Simulation summary

According to r2SCAN+rVV10, SnTi2O6 in P42/mnm, #136 has an E_form of -2.9 eV atom⁻¹.
According to r2SCAN+rVV10, calcium stannate (0001) [R-3] grown on K2MgH4(001) [I4/mmm] has a work per unit area to separate the interface into two free surfaces of 0.58 J m-2, a smallest cross-interface atomic separation of 2.28 Å and an interface dipole (ID) of -0.94 eV.
According to r2SCAN, Lu2Mo3O12 in C2/c has an E_form of -2.7 eV atom⁻¹.
At the r2SCAN+rVV10 level, K2AgSb in Cmcm shows an average frequency weighted by the K partial VDOS of 101 cm⁻¹, an average frequency weighted by the Ag partial VDOS of 82 cm⁻¹ and an average frequency weighted by the Sb partial VDOS of 98 cm⁻¹.